First-principles data

Q: What does hybrid DFT (HSE06) give for ScOF (Pmmn)?
A: The computed direct gap E_g^dir is 6.55 eV and the computed SOC-corrected band gap is 6.50 eV.

Q: What does hybrid DFT (HSE06) give for CaNiVO(PO4)2 (#62)?
A: The computed direct gap E_g^dir is 3.57 eV.

Q: What does r²SCAN+rVV10 give for C32H34N2O2S2 (#2)?
A: The computed direct gap E_g^dir is 1.02 eV.

Task: estimate the hybrid DFT (HSE06) result for CsP4N7 (#62).
Answer: computed direct gap E_g^dir 5.26 eV and computed SOC-corrected band gap 5.22 eV